- O (I4/mmm): optB88-vdW unit cell volume (4 atoms) 43.02 Å³
- L12 PdNi3: r2SCAN meta-GGA unit cell volume (Z = 1) 46.96 Å³, volume per atom 11.74 Å³
- BaTe (P63/mmc): DFT (PBEsol) unit cell volume 165.9 Å³, number of formula units Z 2, volume per atom 41.49 Å³
- Mo3C (Pnma): PET-OMat-S (machine-learned potential) unit cell volume (Z = 4) 205.6 Å³
- PrScSi (I4/mmm): r2SCAN meta-GGA unit cell volume 299.0 Å³, number of atoms in the cell 12
- Rb5Mn2O12 (C2/m): r2SCAN meta-GGA unit cell volume (38 atoms) 694.6 Å³
- Ba-Au-Zn-In compound BaAuZnIn (R3m): r2SCAN meta-GGA unit cell volume (hexagonal axes, Z = 3) 334.0 Å³
- Al8N4P2SbAs (Cm): HSE06 hybrid DFT unit cell volume (Z = 2) 486.6 Å³
- Eu-Au-Al compound EuAu2Al2 (I4/mmm): r2SCAN meta-GGA unit cell volume (10 atoms) 209.7 Å³
- thallous dihydrogen phosphate (TlH2PO4) (P-1): r2SCAN+rVV10 unit cell volume (Z = 8) 804.5 Å³, volume per atom 12.57 Å³
- InGaS2 (P-6m2): PBE+D3(BJ) unit cell volume 191.1 Å³, number of formula units Z 2, volume per atom 23.89 Å³
- bismuth orthotantalate (BiTaO4) (P2/c): DFT (PBEsol) unit cell volume 158.5 Å³, number of atoms in the cell 12
- MoPo2 (P63/mmc): r2SCAN+rVV10 unit cell volume (Z = 2) 167.3 Å³
- RuSbS (P21): r2SCAN meta-GGA unit cell volume 222.6 Å³, number of atoms in the cell 12
- niobium monoarsenide (NbAs) (Fm-3m): r2SCAN meta-GGA unit cell volume 145.2 Å³, number of formula units Z 4
- Sc-Ag-Zn compound ScAgZn6 (P4/mmm): r2SCAN meta-GGA unit cell volume 124.6 Å³, number of formula units Z 1
- AgBaTeCl (P4/nmm): r2SCAN+rVV10 unit cell volume 228.8 Å³, number of formula units Z 2
- K2SeCl4 (I4/mmm): WC unit cell volume (14 atoms) 410.3 Å³, volume per atom 29.30 Å³
- palladium arsenide (Pd3As) (I-4): r2SCAN meta-GGA unit cell volume (32 atoms) 489.9 Å³
- Ca7Sb3O2 (I4/mmm): vdW-DF-cx unit cell volume (24 atoms) 565.2 Å³
- strontium copper oxide (SrCu2O2) (I41/amd): TM unit cell volume (20 atoms) 286.7 Å³
- niobium oxide trichloride (NbOCl3) (P42/mnm): rev-vdW-DF2 unit cell volume (20 atoms) 453.3 Å³, volume per atom 22.67 Å³
- In4GaSb5 (Imm2): MACE-MPA-0 (machine-learned potential) unit cell volume 695.1 Å³, number of formula units Z 2
- Mg2BrCl3 (Cm): MACE-MPA-0+D3(BJ) (machine-learned potential) unit cell volume 280.0 Å³, number of formula units Z 2
- aluminum tin sulfide (AlSnS2) (R-3m): r2SCAN meta-GGA unit cell volume (hexagonal axes) 254.0 Å³, number of formula units Z 3, volume per atom 21.17 Å³
- Sr-Pt-Al compound Sr2Pt7Al12 (P-6): r2SCAN meta-GGA unit cell volume 362.9 Å³, number of atoms in the cell 21, volume per atom 17.28 Å³
- α-elemental iron: DFT (PBE) unit cell volume 22.69 Å³, number of atoms in the cell 2
- alpha-TiNI (Pmmn): HSE06+D3 unit cell volume 118.0 Å³, number of formula units Z 2
- Zr6Ni16Al7 (Fm-3m): r2SCAN meta-GGA unit cell volume 1565 Å³, number of formula units Z 4
- magnesium lead silicide (Mg4PbSi) (P4/mmm): PET-OMAD-S (machine-learned potential) unit cell volume (Z = 1) 141.9 Å³
- cesium copper chloride (CsCu2Cl3) (Cmcm): r2SCAN meta-GGA unit cell volume (24 atoms) 636.2 Å³
- Ti-Au-Zn compound Ti2AuZn (I4/mmm): r2SCAN meta-GGA unit cell volume (8 atoms) 127.1 Å³, volume per atom 15.89 Å³